{"formula": "CdAc4HgGe2", "sg": "R-3m", "xc": "DFT-r2SCAN", "unit cell volume (hexagonal axes) [Å³]": 752.8, "number of formula units Z": 3}
{"formula": "K2Na2PbO4", "sg": "C2/m", "xc": "DFT-r2SCAN", "unit cell volume [Å³]": 304.3, "number of formula units Z": 2, "volume per atom [Å³]": 16.91}
{"formula": "La4P3", "sg": "I-43d", "xc": "DFT-PBEsol", "unit cell volume [Å³]": 698.9, "number of formula units Z": 4}
{"formula": "MgMoN2", "sg": "P63/mmc", "xc": "r2SCAN+rVV10", "unit cell volume (8 atoms) [Å³]": 76.64}